Formula	Space group	Theory	Result
SrIrIn2	#63	r2SCAN meta-GGA	vibrational entropy at 50 K 27.6 J/(mol K); vibrational entropy at 100 K 74.4 J/(mol K); vibrational entropy at 200 K 136.0 J/(mol K); vibrational entropy at 298 K 174.4 J/(mol K); vibrational entropy at 600 K 243.2 J/(mol K); vibrational entropy at 1000 K 294.0 J/(mol K)
ScAg3	#59	r2SCAN meta-GGA	hull distance 18 meV per atom; atomization energy per atom 3.37 eV atom⁻¹; N(EF) 0.45 per eV per atom; γ_bare 4.24 mJ/(mol K²); ρ 8.46 g/cm³
Zr2AuGa	#123	r2SCAN meta-GGA	hull distance 122 meV per atom; atomization energy per atom 4.95 eV atom⁻¹; N(EF) 0.93 per eV per atom; γ_bare 8.72 mJ/(mol K²); ρ 9.76 g/cm³; formation enthalpy with spin-orbit coupling -0.565 eV atom⁻¹
DyTiSi	P4/nmm	r2SCAN meta-GGA	hull distance 0.0 meV per atom; N(EF) 0.41 per eV per atom; γ_bare 2.88 mJ/(mol K²); ρ 6.43 g/cm³; total moment (4f moments not included) 0.20 μB per formula unit